DFT results

Crystal & Space group & Functional & Remark & Result \\
\hline
Ti5GeSb2 & I4/mcm & r²SCAN & - & CV at 50 K 40.0 J/(mol K); CV at 100 K 110.4 J/(mol K); CV at 200 K 168.0 J/(mol K); CV at 298 K 184.0 J/(mol K); CV at 600 K 195.2 J/(mol K); CV at 1000 K 198.4 J/(mol K) \\
tetragonal cesium manganese arsenide CsMnAs & P4/nmm & r²SCAN+rVV10 & - & phonon contribution to the entropy (T = 50 K) 20.4 J/(mol K); phonon contribution to the entropy (T = 100 K) 51.9 J/(mol K); phonon contribution to the entropy (T = 200 K) 96.3 J/(mol K); phonon contribution to the entropy (T = 298 K) 124.8 J/(mol K); phonon contribution to the entropy (T = 600 K) 176.1 J/(mol K); phonon contribution to the entropy (T = 1000 K) 213.9 J/(mol K) \\
a-Mo58Ti16Nb12P14 (at.%) & - & r²SCAN & a learned potential made the glass & S_vib(300 K) 3.70 k_B per atom; energy of zero-point motion 35.9 meV per atom \\
Zr2PdBi3 & P-4m2 & PBEsol+DMFT & - & electronic specific heat coefficient 8.220 mJ/(mol K²) \\